Calculated properties

Formula & Space group & Case & Method & Remark & Result \\
\hline
Cu4HgTe4 & No. 71 & - & r2SCAN+rVV10 & - & flat-surface solar absorptance 52 %; localised surface plasmon Q factor (−ε1/ε2) for 633 nm light 0.00; reflectance at 633 nm 38 % \\
MnSe & No. 215 & - & r2SCAN & - & total magnetic moment per atom 1.25 μB per atom \\
Lu2Se3 & No. 12 & - & HSE06 & - & calculated direct gap Eg^dir 1.86 eV \\
KNa2Mn3As3 & No. 129 & - & r2SCAN & - & volume 21.9 A^3/atom \\
zinc-blende AlP & No. 216 & -1% isotropic strain within the (001) plane & PET-MAD-S 1.6 (machine-learned potential) & - & strain energy per atom 1.630 meV/atom; mean biaxial stress (tension positive) -1.297 GPa \\
CaZn2As2 & No. 164 & under 2 GPa & PBEsol & doubtful & effective mass of electrons 0.22 m0 \\
Sb2SeS2 & No. 62 & - & HSEsol & - & volume 25.1 A^3/atom \\
CuCl & Fm-3m & - & r2SCAN's bands with HSE06's correction to the gap (with spin-orbit coupling) & - & calculated CBM − VBM energy difference with spin-orbit interaction (negative for overlap) 2.30 eV \\